First-principles data

* Cr1 Se3 U1 [Pnma], calculated at 300 K: DFT-r2SCAN median mean free path of heat-carrying phonons 16 nm, median v_g (heat carriers) 1.7 km/s, median τ_ph (heat carriers) 7.9 ps
* Mg1 Te4 Y2 [Imma]: the study of doping limits (r2SCAN+rVV10, against HSE06's band edges) p-type Fermi-level pinning energy above the valence-band maximum 0.46 eV, E_C − E_F at the n-type doping limit -0.277 eV
* sodium zinc antimonide (NaZnSb) [P4/nmm]: DFT-r2SCAN worst-axis resistivity scaling figure of merit ρ_0 × λ 649 ×10⁻¹⁶ Ω m²
* Ga1 Ta1 [Cmcm]: DFT-r2SCAN mean Ta Bader volume 16.2 Å3, mean Ga Bader volume 16.1 Å3